{"formula": "Fe3Rh4Al", "sg": "Pmmm, #47", "xc": "r²SCAN", "distance to the convex hull [meV atom⁻¹]": 14, "crystal binding energy relative to isolated atoms [eV atom⁻¹]": 5.38, "total density of states (TDOS) at EF [per eV per atom]": 0.61, "bare electronic specific heat coefficient γ [mJ/(mol K²)]": 11.52, "D_calc [g/cm3]": 9.43}
{"formula": "ordered Ba0.5Ca0.5Zn", "sg": "Amm2, #38", "xc": "r²SCAN", "distance to the convex hull [meV atom⁻¹]": 54, "crystal binding energy relative to isolated atoms [eV atom⁻¹]": 1.95, "total density of states (TDOS) at EF [per eV per atom]": 0.71, "bare electronic specific heat coefficient γ [mJ/(mol K²)]": 3.34, "D_calc [g/cm3]": 4.08}
{"formula": "Sr2Rh4Sn3Ge", "sg": "P-4m2", "xc": "r²SCAN", "distance to the convex hull [meV atom⁻¹]": 56, "crystal binding energy relative to isolated atoms [eV atom⁻¹]": 4.57, "total density of states (TDOS) at EF [per eV per atom]": 0.47, "bare electronic specific heat coefficient γ [mJ/(mol K²)]": 11.1, "D_calc [g/cm3]": 7.87, "formation energy with SOC [eV atom⁻¹]": -0.663}
{"formula": "LaY2Ga4", "sg": "Immm, #71", "xc": "r²SCAN", "distance to the convex hull [meV atom⁻¹]": 7, "crystal binding energy relative to isolated atoms [eV atom⁻¹]": 4.14, "total density of states (TDOS) at EF [per eV per atom]": 0.54, "bare electronic specific heat coefficient γ [mJ/(mol K²)]": 8.96, "D_calc [g/cm3]": 5.90}
{"formula": "Cs3KPu2Br9", "sg": "C2/m, #12", "xc": "r²SCAN+rVV10", "distance to the convex hull [meV atom⁻¹]": 16, "crystal binding energy relative to isolated atoms [eV atom⁻¹]": 3.59, "total density of states (TDOS) at EF [per eV per atom]": 0.42, "bare electronic specific heat coefficient γ [mJ/(mol K²)]": 14.7, "D_calc [g/cm3]": 4.52, "formation energy with SOC [eV atom⁻¹]": -1.953}
{"formula": "RuRh4Al5", "sg": "P4/mmm, #123", "xc": "r²SCAN", "distance to the convex hull [meV atom⁻¹]": 16, "crystal binding energy relative to isolated atoms [eV atom⁻¹]": 5.71, "total density of states (TDOS) at EF [per eV per atom]": 0.23, "bare electronic specific heat coefficient γ [mJ/(mol K²)]": 5.4, "D_calc [g/cm3]": 8.15}
{"formula": "Co8Ga", "sg": "I4/mmm, #139", "xc": "r²SCAN", "distance to the convex hull [meV atom⁻¹]": 23, "crystal binding energy relative to isolated atoms [eV atom⁻¹]": 4.54, "total density of states (TDOS) at EF [per eV per atom]": 0.59, "bare electronic specific heat coefficient γ [mJ/(mol K²)]": 12.42, "D_calc [g/cm3]": 8.99}
{"formula": "TmZn3", "sg": "Pnma, #62", "xc": "r²SCAN", "distance to the convex hull [meV atom⁻¹]": 0.0, "total density of states (TDOS) at EF [per eV per atom]": 0.39, "bare electronic specific heat coefficient γ [mJ/(mol K²)]": 3.72, "D_calc [g/cm3]": 8.72}
{"formula": "Bi2ZnF11", "sg": "Ibam, #72", "xc": "r²SCAN", "distance to the convex hull [meV atom⁻¹]": 102, "crystal binding energy relative to isolated atoms [eV atom⁻¹]": 3.22, "total density of states (TDOS) at EF [per eV per atom]": 0.13, "bare electronic specific heat coefficient γ [mJ/(mol K²)]": 4.3, "D_calc [g/cm3]": 5.55, "formation energy with SOC [eV atom⁻¹]": -2.021}
{"formula": "Ca3Ni4Si4", "sg": "Immm, #71", "xc": "r²SCAN", "distance to the convex hull [meV atom⁻¹]": 40, "crystal binding energy relative to isolated atoms [eV atom⁻¹]": 4.54, "total density of states (TDOS) at EF [per eV per atom]": 0.46, "bare electronic specific heat coefficient γ [mJ/(mol K²)]": 11.9, "D_calc [g/cm3]": 4.12}
{"formula": "ScNi7", "sg": "P-6m2", "xc": "r²SCAN", "distance to the convex hull [meV atom⁻¹]": 106, "crystal binding energy relative to isolated atoms [eV atom⁻¹]": 4.67, "total density of states (TDOS) at EF [per eV per atom]": 1.31, "bare electronic specific heat coefficient γ [mJ/(mol K²)]": 24.80, "D_calc [g/cm3]": 8.24}
{"formula": "VCu4ZnAl2", "sg": "P4/mmm, #123", "xc": "r²SCAN", "distance to the convex hull [meV atom⁻¹]": 69, "crystal binding energy relative to isolated atoms [eV atom⁻¹]": 3.76, "total density of states (TDOS) at EF [per eV per atom]": 0.28, "bare electronic specific heat coefficient γ [mJ/(mol K²)]": 5.36, "D_calc [g/cm3]": 6.85}
{"formula": "BaAgSb2", "sg": "P4/nmm, #129", "xc": "r²SCAN+rVV10", "distance to the convex hull [meV atom⁻¹]": 87, "crystal binding energy relative to isolated atoms [eV atom⁻¹]": 3.37, "total density of states (TDOS) at EF [per eV per atom]": 0.77, "bare electronic specific heat coefficient γ [mJ/(mol K²)]": 7.24, "D_calc [g/cm3]": 6.65, "formation energy with SOC [eV atom⁻¹]": -0.627}
{"formula": "CaPd4ZnAl2", "sg": "R-3m, #166", "xc": "r²SCAN", "distance to the convex hull [meV atom⁻¹]": 72, "crystal binding energy relative to isolated atoms [eV atom⁻¹]": 4.14, "total density of states (TDOS) at EF [per eV per atom]": 0.36, "bare electronic specific heat coefficient γ [mJ/(mol K²)]": 6.80, "D_calc [g/cm3]": 7.22}
{"formula": "RhIrZnIn", "sg": "F-43m, #216", "xc": "r²SCAN", "distance to the convex hull [meV atom⁻¹]": 35, "crystal binding energy relative to isolated atoms [eV atom⁻¹]": 4.45, "total density of states (TDOS) at EF [per eV per atom]": 0.28, "bare electronic specific heat coefficient γ [mJ/(mol K²)]": 2.60, "D_calc [g/cm3]": 13.11, "formation energy with SOC [eV atom⁻¹]": -0.333}
{"formula": "Pd4Cu5Si", "sg": "P-1, #2", "xc": "r²SCAN", "distance to the convex hull [meV atom⁻¹]": 32, "crystal binding energy relative to isolated atoms [eV atom⁻¹]": 4.31, "total density of states (TDOS) at EF [per eV per atom]": 0.26, "bare electronic specific heat coefficient γ [mJ/(mol K²)]": 6.2, "D_calc [g/cm3]": 9.92}
{"formula": "Tb4ZrAl15", "sg": "R-3m, #166", "xc": "r²SCAN", "distance to the convex hull [meV atom⁻¹]": 33, "total density of states (TDOS) at EF [per eV per atom]": 0.26, "bare electronic specific heat coefficient γ [mJ/(mol K²)]": 12.2, "D_calc [g/cm3]": 5.02}
{"formula": "HfSi2 (hafnium disilicide)", "sg": "P6_222, #180", "xc": "r²SCAN", "distance to the convex hull [meV atom⁻¹]": 112, "crystal binding energy relative to isolated atoms [eV atom⁻¹]": 5.69, "total density of states (TDOS) at EF [per eV per atom]": 0.33, "bare electronic specific heat coefficient γ [mJ/(mol K²)]": 2.34, "D_calc [g/cm3]": 8.11, "formation energy with SOC [eV atom⁻¹]": -0.461, "expt.": "HfSi2 (Cmcm): density = 7.98 g/cm³ (theoretical (fully dense))"}
{"formula": "CaAu2Sn2", "sg": "C2/m, #12", "xc": "r²SCAN", "distance to the convex hull [meV atom⁻¹]": 31, "crystal binding energy relative to isolated atoms [eV atom⁻¹]": 3.59, "total density of states (TDOS) at EF [per eV per atom]": 0.35, "bare electronic specific heat coefficient γ [mJ/(mol K²)]": 4.15, "D_calc [g/cm3]": 9.12, "formation energy with SOC [eV atom⁻¹]": -0.516}
{"formula": "Sr2MgCu3Ge4", "sg": "P-4m2, #115", "xc": "r²SCAN", "distance to the convex hull [meV atom⁻¹]": 60, "crystal binding energy relative to isolated atoms [eV atom⁻¹]": 3.63, "total density of states (TDOS) at EF [per eV per atom]": 0.39, "bare electronic specific heat coefficient γ [mJ/(mol K²)]": 9.2, "D_calc [g/cm3]": 5.80}
{"formula": "TiMn6Sn6", "sg": "P6/mmm", "xc": "r²SCAN", "distance to the convex hull [meV atom⁻¹]": 44, "crystal binding energy relative to isolated atoms [eV atom⁻¹]": 3.42, "total density of states (TDOS) at EF [per eV per atom]": 0.85, "bare electronic specific heat coefficient γ [mJ/(mol K²)]": 26.1, "D_calc [g/cm3]": 7.52, "formation energy with SOC [eV atom⁻¹]": -0.061}
{"formula": "LaCu3Al2", "sg": "Cmcm, #63", "xc": "r²SCAN", "distance to the convex hull [meV atom⁻¹]": 19, "crystal binding energy relative to isolated atoms [eV atom⁻¹]": 4.18, "total density of states (TDOS) at EF [per eV per atom]": 0.43, "bare electronic specific heat coefficient γ [mJ/(mol K²)]": 6.12, "D_calc [g/cm3]": 6.10}
{"formula": "PrB4 (praseodymium tetraboride)", "sg": "P4/mbm, #127", "xc": "r²SCAN", "distance to the convex hull [meV atom⁻¹]": 0.0, "total density of states (TDOS) at EF [per eV per atom]": 0.09, "bare electronic specific heat coefficient γ [mJ/(mol K²)]": 1.05, "D_calc [g/cm3]": 5.57, "expt.": "density = 5.74 g/cm³ (tetragonal)"}
{"formula": "Nb5Pd4Au", "sg": "P4/mmm, #123", "xc": "r²SCAN", "distance to the convex hull [meV atom⁻¹]": 49, "crystal binding energy relative to isolated atoms [eV atom⁻¹]": 5.47, "total density of states (TDOS) at EF [per eV per atom]": 0.72, "bare electronic specific heat coefficient γ [mJ/(mol K²)]": 16.9, "D_calc [g/cm3]": 11.06, "formation energy with SOC [eV atom⁻¹]": -0.280}